First-principles data

Formula & Symmetry & Functional & Volume of the conventional unit cell (hexagonal axes, Z = 6) [Å³] \\
\hline
rubidium barium fluoride RbBaF3 & R3c & GGA-PBEsol & 692.1 \\